DFT results

crystal & space group & theory & result & experimental value \\
\hline
tetragonal TiNb$_{4}$Mo$_{5}$ & P4/mmm & r2SCAN meta-GGA & energy above hull 26 meV/atom; cohesive energy 5.96 eV/atom; states at Fermi level 0.79 per eV per atom; unenhanced Sommerfeld coefficient 18.7 mJ/(mol K²); density 9.07 g/cm³ & - \\
rhombohedral La$_{2}$Pd$_{15}$Au$_{2}$ & R$\bar{3}$m & r2SCAN meta-GGA & energy above hull 24 meV/atom; cohesive energy 4.39 eV/atom; states at Fermi level 1.04 per eV per atom; unenhanced Sommerfeld coefficient 46.4 mJ/(mol K²); density 11.42 g/cm³; formation energy with spin-orbit coupling -0.383 eV/atom & - \\
YMg & P4/nmm & r2SCAN meta-GGA & energy above hull 68 meV/atom; cohesive energy 2.96 eV/atom; states at Fermi level 0.83 per eV per atom; unenhanced Sommerfeld coefficient 3.90 mJ/(mol K²); density 3.34 g/cm³ & - \\
orthorhombic RbAuPuTe$_{3}$ & Cmcm & r²SCAN+rVV10 & energy above hull 1 meV/atom; cohesive energy 3.64 eV/atom; states at Fermi level 0.27 per eV per atom; unenhanced Sommerfeld coefficient 3.84 mJ/(mol K²); density 7.60 g/cm³; formation energy with spin-orbit coupling -0.993 eV/atom & - \\
Ca3Pd4Al4 & Immm & r2SCAN meta-GGA & energy above hull 46 meV/atom; cohesive energy 4.12 eV/atom; states at Fermi level 0.39 per eV per atom; unenhanced Sommerfeld coefficient 10.2 mJ/(mol K²); density 5.09 g/cm³ & - \\
monoclinic BaSr$_{5}$Ca$_{6}$ & C2/m & r2SCAN meta-GGA & energy above hull 31 meV/atom; cohesive energy 1.94 eV/atom; states at Fermi level 0.94 per eV per atom; unenhanced Sommerfeld coefficient 26.5 mJ/(mol K²); density 2.23 g/cm³ & - \\
monoclinic Y$_{3}$Mg$_{4}$S$_{8}$ & C2/m & r2SCAN meta-GGA & energy above hull 73 meV/atom; cohesive energy 4.79 eV/atom; states at Fermi level 0.15 per eV per atom; unenhanced Sommerfeld coefficient 5.2 mJ/(mol K²); density 3.30 g/cm³ & - \\
Rb2Pu2Br7 & Cmmm & r²SCAN+rVV10 & energy above hull 33 meV/atom; cohesive energy 3.70 eV/atom; states at Fermi level 0.78 per eV per atom; unenhanced Sommerfeld coefficient 20.2 mJ/(mol K²); density 5.09 g/cm³; formation energy with spin-orbit coupling -1.892 eV/atom & - \\
Ni2In-type YbH$_{2}$ & - & r2SCAN meta-GGA & energy above hull 58 meV/atom; cohesive energy 2.89 eV/atom; states at Fermi level 0.13 per eV per atom; unenhanced Sommerfeld coefficient 0.93 mJ/(mol K²); density 9.28 g/cm³; formation energy with spin-orbit coupling -0.646 eV/atom & YbH2 (Pnma): formation enthalpy = -43.3 kcal/mol (from dissociation pressures); YbH2 (α): density = 8.09 g/cm³ (X-ray) \\
tetragonal Sr$_{2}$CuRhO$_{6}$ & I4/m & r2SCAN meta-GGA & energy above hull 25 meV/atom; cohesive energy 4.73 eV/atom; states at Fermi level 0.21 per eV per atom; unenhanced Sommerfeld coefficient 4.9 mJ/(mol K²); density 6.07 g/cm³ & - \\
D024 HfPt3 & P63/mmc & r2SCAN meta-GGA & energy above hull 0.0 meV/atom; cohesive energy 7.00 eV/atom; states at Fermi level 0.09 per eV per atom; unenhanced Sommerfeld coefficient 0.84 mJ/(mol K²); density 19.7 g/cm³; formation energy with spin-orbit coupling -1.121 eV/atom & formation enthalpy = -513 kJ/mol (298 K) \\
Y2IrGa3 & P63/mmc & r2SCAN meta-GGA & energy above hull 47 meV/atom; cohesive energy 4.80 eV/atom; states at Fermi level 0.24 per eV per atom; unenhanced Sommerfeld coefficient 3.36 mJ/(mol K²); density 8.63 g/cm³; formation energy with spin-orbit coupling -0.818 eV/atom & - \\
V4AlSnC2 & P-6m2 & r2SCAN meta-GGA & energy above hull 53 meV/atom; cohesive energy 5.55 eV/atom; states at Fermi level 0.51 per eV per atom; unenhanced Sommerfeld coefficient 9.68 mJ/(mol K²); density 6.16 g/cm³; formation energy with spin-orbit coupling -0.456 eV/atom & - \\
monoclinic Ag$_{5}$Al$_{6}$ & C2/m & r2SCAN meta-GGA & energy above hull 28 meV/atom; cohesive energy 3.27 eV/atom; states at Fermi level 0.29 per eV per atom; unenhanced Sommerfeld coefficient 7.5 mJ/(mol K²); density 6.44 g/cm³ & - \\
Y3Fe2Si4 & C2/m & r2SCAN meta-GGA & energy above hull 66 meV/atom; cohesive energy 5.14 eV/atom; states at Fermi level 0.38 per eV per atom; unenhanced Sommerfeld coefficient 8.01 mJ/(mol K²); density 4.96 g/cm³ & - \\
tetragonal Ca$_{2}$Cu$_{3}$AgP$_{4}$ & P$\bar{4}$m2 & r2SCAN meta-GGA & energy above hull 98 meV/atom; cohesive energy 3.79 eV/atom; states at Fermi level 0.34 per eV per atom; unenhanced Sommerfeld coefficient 7.9 mJ/(mol K²); density 5.03 g/cm³ & - \\
Tl2InNpS4 & P2/m & r²SCAN+rVV10 & energy above hull 52 meV/atom; cohesive energy 4.13 eV/atom; states at Fermi level 0.12 per eV per atom; unenhanced Sommerfeld coefficient 2.24 mJ/(mol K²); density 7.20 g/cm³; formation energy with spin-orbit coupling -0.985 eV/atom & - \\
tetragonal La$_{3}$Pd$_{4}$Pt$_{2}$Si$_{6}$ & P4mm & r2SCAN meta-GGA & energy above hull 9 meV/atom; cohesive energy 5.55 eV/atom; states at Fermi level 0.49 per eV per atom; unenhanced Sommerfeld coefficient 17.4 mJ/(mol K²); density 8.46 g/cm³; formation energy with spin-orbit coupling -1.046 eV/atom & - \\
Mg2CuGa & P21/m & r2SCAN meta-GGA & energy above hull 45 meV/atom; cohesive energy 2.69 eV/atom; states at Fermi level 0.30 per eV per atom; unenhanced Sommerfeld coefficient 2.80 mJ/(mol K²); density 4.38 g/cm³ & - \\
tetragonal ScRh$_{2}$In & P4/mmm & r2SCAN meta-GGA & energy above hull 13 meV/atom; cohesive energy 5.24 eV/atom; states at Fermi level 0.11 per eV per atom; unenhanced Sommerfeld coefficient 1.04 mJ/(mol K²); density 9.31 g/cm³ & - \\
Sr3Pt4Al4 & I-43m & r2SCAN meta-GGA & energy above hull 21 meV/atom; cohesive energy 4.84 eV/atom; states at Fermi level 0.46 per eV per atom; unenhanced Sommerfeld coefficient 12.0 mJ/(mol K²); density 7.89 g/cm³; formation energy with spin-orbit coupling -0.959 eV/atom & - \\
tetragonal Zr$_{6}$PdAl & I4/mmm & r2SCAN meta-GGA & energy above hull 88 meV/atom; cohesive energy 5.48 eV/atom; states at Fermi level 0.88 per eV per atom; unenhanced Sommerfeld coefficient 16.56 mJ/(mol K²); density 6.66 g/cm³ & - \\
hexagonal Zr$_{4}$Al$_{3}$ & P6/mmm & r2SCAN meta-GGA & energy above hull 0.0 meV/atom; cohesive energy 5.30 eV/atom; states at Fermi level 0.47 per eV per atom; unenhanced Sommerfeld coefficient 7.70 mJ/(mol K²); density 5.36 g/cm³ & density = 5.3 g/cm³ (given as specific gravity) \\
tetragonal BaNb$_{4}$O$_{5}$F & P4/mmm & r2SCAN meta-GGA & energy above hull 45 meV/atom; cohesive energy 6.57 eV/atom; states at Fermi level 0.18 per eV per atom; unenhanced Sommerfeld coefficient 4.6 mJ/(mol K²); density 6.89 g/cm³ & - \\